Computed values

CuIrNd2 in P21/m | DFT-r2SCAN | cell volume V: 186.1 Å³ | number of formula units Z: 2
PbZnCdO4 in Imma | r2SCAN+rVV10 | unit cell volume: 373.1 Å³ | number of atoms in the cell: 28
La6SnSe3S2 in C2/m | r2SCAN+rVV10 | cell volume (Z = 2): 683.0 Å³
C4H3N3 in Pc | r2SCAN+D3(BJ) | unit cell volume (20 atoms): 207.4 Å³
pyrochlore cadmium pyroniobate | r2SCAN+rVV10 | conventional cell volume (88 atoms): 1111 Å³
Tl3Fe in P42/mnm | DFT-PBEsol | volume of the conventional unit cell (Z = 4): 370.6 Å³
TiPtMo in Cmmm | DFT-r2SCAN | volume of the unit cell: 186.2 Å³ | number of atoms in the cell: 12
GaAlN2 in Cm | DFT-PBE | volume of the unit cell: 179.4 Å³ | number of formula units Z: 4
Li2ScSb in P4/mmm | DFT-r2SCAN | conventional cell volume: 80.38 Å³ | number of atoms in the cell: 4 | volume per atom: 20.09 Å³
SnNaN in P63mc | rev-vdW-DF2 | conventional cell volume: 105.7 Å³ | number of formula units Z: 2 | volume per atom: 17.61 Å³
InAg in P4/mmm | DFT-PBEsol | unit cell volume (Z = 1): 39.55 Å³
LiPS in P21/m | optB88-vdW | unit cell volume: 115.2 Å³ | number of formula units Z: 2
Ga3P3Te4Se2 in P-1 | DFT-PBEsol | unit cell volume (Z = 1): 269.8 Å³
NiCo2Mn3 in P4/mmm | DFT-PBE | conventional cell volume: 71.64 Å³ | number of atoms in the cell: 6
ordered Cd0.25Zn0.5Hg0.25Se0.25Te0.75 in Cm | PET-OMAD-S+D3(BJ) (machine-learned potential) | unit cell volume: 455.6 Å³ | number of atoms in the cell: 16
Al3Ba3N5 in P-1 | DFT-HSE06 | conventional cell volume (Z = 2): 354.0 Å³
FeNiLa2O6 in Pmma | r2SCAN+U | volume of the unit cell: 236.0 Å³ | number of atoms in the cell: 20
MgSbO2F in P21/m | BEEF-vdW | cell volume (10 atoms): 144.1 Å³
Mg8Sr3Er in P-4m2 | PET-OMat-S (machine-learned potential) | unit cell volume (Z = 1): 355.6 Å³ | volume per atom: 29.63 Å³
Zn5HgSe2Te4 in P3m1 | DFT-HSE06 | conventional cell volume: 335.9 Å³ | number of formula units Z: 1
CaCl2 in Fm-3m | SevenNet-l3i5 (machine-learned potential) | unit cell volume (Z = 4): 307.0 Å³ | volume per atom: 25.59 Å³
ZrSi2-type hafnium digermanide | MACE-MPA-0 (machine-learned potential) | cell volume V (12 atoms): 214.1 Å³ | volume per atom: 17.84 Å³
Ga5NP3As in Imm2 | GFN1-xTB (tight binding) | unit cell volume (20 atoms): 413.8 Å³
PbSnS2 in P4/mmm | DFT-HSE06 | unit cell volume: 102.4 Å³ | number of formula units Z: 1